{"formula": "PdV4Te8", "sg": "R-3m, no. 166", "xc": "r²SCAN+rVV10", "energy above hull [meV/atom]": 146, "cohesive energy [eV/atom]": 3.79, "states at Fermi level [per eV per atom]": 0.68, "unenhanced Sommerfeld coefficient [mJ/(mol K²)]": 20.8, "density [g/cm³]": 6.68, "formation energy with spin-orbit coupling [eV/atom]": -0.386}
{"formula": "Mg5Ag2In", "sg": "I4/mcm", "xc": "r2SCAN meta-GGA", "energy above hull [meV/atom]": 49, "cohesive energy [eV/atom]": 2.20, "states at Fermi level [per eV per atom]": 0.26, "unenhanced Sommerfeld coefficient [mJ/(mol K²)]": 4.96, "density [g/cm³]": 4.47}
{"formula": "LaRuCuGa2", "sg": "P4/nmm", "xc": "r2SCAN meta-GGA", "energy above hull [meV/atom]": 33, "cohesive energy [eV/atom]": 4.44, "states at Fermi level [per eV per atom]": 0.57, "unenhanced Sommerfeld coefficient [mJ/(mol K²)]": 6.75, "density [g/cm³]": 7.87}
{"formula": "Ti6Fe5Ni", "sg": "Cmmm, no. 65", "xc": "r2SCAN meta-GGA", "energy above hull [meV/atom]": 14, "cohesive energy [eV/atom]": 4.92, "states at Fermi level [per eV per atom]": 0.49, "unenhanced Sommerfeld coefficient [mJ/(mol K²)]": 13.9, "density [g/cm³]": 6.56}
{"formula": "La5Ir2Ge5", "sg": "C2/m", "xc": "r2SCAN meta-GGA", "energy above hull [meV/atom]": 84, "cohesive energy [eV/atom]": 5.31, "states at Fermi level [per eV per atom]": 0.51, "unenhanced Sommerfeld coefficient [mJ/(mol K²)]": 14.3, "density [g/cm³]": 7.96, "formation energy with spin-orbit coupling [eV/atom]": -0.865}
{"formula": "Ag2Zn2Al3", "sg": "P21/c, no. 14", "xc": "r2SCAN meta-GGA", "energy above hull [meV/atom]": 105, "cohesive energy [eV/atom]": 2.71, "states at Fermi level [per eV per atom]": 0.30, "unenhanced Sommerfeld coefficient [mJ/(mol K²)]": 4.97, "density [g/cm³]": 6.04}
{"formula": "PtCu5Al6", "sg": "Immm", "xc": "r2SCAN meta-GGA", "energy above hull [meV/atom]": 69, "cohesive energy [eV/atom]": 4.24, "states at Fermi level [per eV per atom]": 0.21, "unenhanced Sommerfeld coefficient [mJ/(mol K²)]": 5.8, "density [g/cm³]": 7.09, "formation energy with spin-orbit coupling [eV/atom]": -0.345}
{"formula": "LiErSn", "sg": "P63mc, no. 186", "xc": "r2SCAN meta-GGA", "remark": "4f levels left out", "energy above hull [meV/atom]": 0.0, "states at Fermi level [per eV per atom]": 0.18, "unenhanced Sommerfeld coefficient [mJ/(mol K²)]": 1.26, "density [g/cm³]": 7.21, "formation energy with spin-orbit coupling [eV/atom]": -0.732}
{"formula": "Hf2TiC3", "sg": "Pnma, no. 62", "xc": "r2SCAN meta-GGA", "energy above hull [meV/atom]": 51, "cohesive energy [eV/atom]": 7.71, "states at Fermi level [per eV per atom]": 0.12, "unenhanced Sommerfeld coefficient [mJ/(mol K²)]": 1.68, "density [g/cm³]": 10.36, "formation energy with spin-orbit coupling [eV/atom]": -1.001}
{"formula": "SrAg2Zn10", "sg": "Fmmm, no. 69", "xc": "r2SCAN meta-GGA", "energy above hull [meV/atom]": 101, "cohesive energy [eV/atom]": 1.81, "states at Fermi level [per eV per atom]": 0.37, "unenhanced Sommerfeld coefficient [mJ/(mol K²)]": 11.3, "density [g/cm³]": 7.30}
{"formula": "ordered SrAg2Sn1.5Ge0.5", "sg": "P-4m2, no. 115", "xc": "r2SCAN meta-GGA", "energy above hull [meV/atom]": 55, "cohesive energy [eV/atom]": 3.19, "states at Fermi level [per eV per atom]": 0.40, "unenhanced Sommerfeld coefficient [mJ/(mol K²)]": 4.70, "density [g/cm³]": 6.96, "formation energy with spin-orbit coupling [eV/atom]": -0.322}
{"formula": "YMnAl", "sg": "Imma, no. 74", "xc": "r2SCAN meta-GGA", "energy above hull [meV/atom]": 0.0, "cohesive energy [eV/atom]": 4.03, "states at Fermi level [per eV per atom]": 0.79, "unenhanced Sommerfeld coefficient [mJ/(mol K²)]": 5.61, "density [g/cm³]": 4.69}
{"formula": "Ca12Au6Al", "sg": "Im-3, no. 204", "xc": "r2SCAN meta-GGA", "energy above hull [meV/atom]": 84, "cohesive energy [eV/atom]": 3.14, "states at Fermi level [per eV per atom]": 0.75, "unenhanced Sommerfeld coefficient [mJ/(mol K²)]": 33.4, "density [g/cm³]": 4.99, "formation energy with spin-orbit coupling [eV/atom]": -0.559}
{"formula": "HfAu4Zn5", "sg": "P4/mmm", "xc": "r2SCAN meta-GGA", "energy above hull [meV/atom]": 83, "cohesive energy [eV/atom]": 2.97, "states at Fermi level [per eV per atom]": 0.35, "unenhanced Sommerfeld coefficient [mJ/(mol K²)]": 8.1, "density [g/cm³]": 13.41, "formation energy with spin-orbit coupling [eV/atom]": -0.231}
{"formula": "Tl2Pd2US4", "sg": "C2/m, no. 12", "xc": "r2SCAN meta-GGA", "energy above hull [meV/atom]": 55, "cohesive energy [eV/atom]": 4.17, "states at Fermi level [per eV per atom]": 0.20, "unenhanced Sommerfeld coefficient [mJ/(mol K²)]": 4.23, "density [g/cm³]": 7.80, "formation energy with spin-orbit coupling [eV/atom]": -0.848}
{"formula": "Y2Co2In3", "sg": "C2/m, no. 12", "xc": "r2SCAN meta-GGA", "energy above hull [meV/atom]": 153, "cohesive energy [eV/atom]": 3.85, "states at Fermi level [per eV per atom]": 0.52, "unenhanced Sommerfeld coefficient [mJ/(mol K²)]": 8.68, "density [g/cm³]": 7.18}
{"formula": "TaMo6", "sg": "C2/m, no. 12", "xc": "r2SCAN meta-GGA", "energy above hull [meV/atom]": 6, "cohesive energy [eV/atom]": 6.04, "states at Fermi level [per eV per atom]": 0.47, "unenhanced Sommerfeld coefficient [mJ/(mol K²)]": 7.77, "density [g/cm³]": 11.27, "formation energy with spin-orbit coupling [eV/atom]": -0.078}
{"formula": "Mg2Pb", "sg": "Pnma", "xc": "r2SCAN meta-GGA", "energy above hull [meV/atom]": 65, "cohesive energy [eV/atom]": 2.19, "states at Fermi level [per eV per atom]": 0.23, "unenhanced Sommerfeld coefficient [mJ/(mol K²)]": 1.65, "density [g/cm³]": 5.73, "formation energy with spin-orbit coupling [eV/atom]": -0.128, "experimental value": "Mg2Pb (antifluorite, Fm-3m): density 5.1 g/cm³; Mg2Pb (fluorite, Fm-3m): formation enthalpy -52.7 kJ/mol (298 K)"}
{"formula": "PdCu4Al5", "sg": "P4/mmm", "xc": "r2SCAN meta-GGA", "energy above hull [meV/atom]": 44, "cohesive energy [eV/atom]": 4.10, "states at Fermi level [per eV per atom]": 0.21, "unenhanced Sommerfeld coefficient [mJ/(mol K²)]": 5.0, "density [g/cm³]": 6.23}
{"formula": "Ca2RuGa", "sg": "R3m", "xc": "r²SCAN+rVV10", "energy above hull [meV/atom]": 93, "cohesive energy [eV/atom]": 3.75, "states at Fermi level [per eV per atom]": 0.67, "unenhanced Sommerfeld coefficient [mJ/(mol K²)]": 6.32, "density [g/cm³]": 3.76}
{"formula": "Sc2AsBrCl", "sg": "P3m1, no. 156", "xc": "r²SCAN+rVV10", "energy above hull [meV/atom]": 2, "cohesive energy [eV/atom]": 4.79, "states at Fermi level [per eV per atom]": 0.31, "unenhanced Sommerfeld coefficient [mJ/(mol K²)]": 3.60, "density [g/cm³]": 4.02}
{"formula": "rhombohedral Y2Co17", "xc": "r2SCAN meta-GGA", "energy above hull [meV/atom]": 0.0, "cohesive energy [eV/atom]": 4.73, "states at Fermi level [per eV per atom]": 0.89, "unenhanced Sommerfeld coefficient [mJ/(mol K²)]": 39.7, "density [g/cm³]": 8.21, "experimental value": "Y2Co17 (Th2Ni17 type, P63/mmc): density 8.003 g/cm³ (X-ray density)"}
{"formula": "Ac2Al2Ge", "sg": "Cmcm, no. 63", "xc": "r2SCAN meta-GGA", "energy above hull [meV/atom]": 17, "cohesive energy [eV/atom]": 4.25, "states at Fermi level [per eV per atom]": 0.45, "unenhanced Sommerfeld coefficient [mJ/(mol K²)]": 5.25, "density [g/cm³]": 6.78, "formation energy with spin-orbit coupling [eV/atom]": -0.633}
{"formula": "Li3SrFeN3", "sg": "R-3, no. 148", "xc": "r2SCAN meta-GGA", "energy above hull [meV/atom]": 4, "cohesive energy [eV/atom]": 3.80, "states at Fermi level [per eV per atom]": 0.21, "unenhanced Sommerfeld coefficient [mJ/(mol K²)]": 3.84, "density [g/cm³]": 3.68}